Computed values

| Crystal | Space group | Method | Result |
|---|---|---|---|
| Ge3Si8Sn | Cm, #8 | GFN1-xTB (tight binding) | unit cell volume (24 atoms) 557.9 Å³ |
| AgK2P | Cmcm, #63 | r2SCAN | unit cell volume 449.1 Å³; number of atoms in the cell 16 |
| MnP-type IrSi | Pnma, #62 | PET-MAD-S 1.6 (machine-learned potential) | unit cell volume (Z = 4) 115.2 Å³ |
| β′-CuZn | - | PBEsol | unit cell volume (2 atoms) 24.73 Å³; volume per atom 12.37 Å³ |
| Al2Cu3ScSe6 | C2, #5 | r2SCAN+D3(BJ)-ATM | unit cell volume (24 atoms) 532.8 Å³; volume per atom 22.20 Å³ |
| Cu3Pd | Pmm2, #25 | optB88-vdW | unit cell volume 51.52 Å³; number of atoms in the cell 4 |
| Li6GeWS8 | P-42m | PBE | unit cell volume 440.7 Å³; number of atoms in the cell 16 |
| Cu4P | I4/m, #87 | PBEsol | unit cell volume 115.5 Å³; number of atoms in the cell 10 |
| wurtzite CdS | - | PBE+D3(BJ) | unit cell volume 99.83 Å³; number of atoms in the cell 4 |
| MgO5Ta2 | C2/m, #12 | r2SCAN | unit cell volume (Z = 14) 1467 Å³; volume per atom 13.10 Å³ |
| C12H20S6 | I41/a, #88 | r2SCAN+rVV10 | unit cell volume (Z = 4) 1573 Å³ |
| Ga2Na2O2SSe | Pm, #6 | PBEsol | unit cell volume (Z = 1) 152.8 Å³; volume per atom 19.09 Å³ |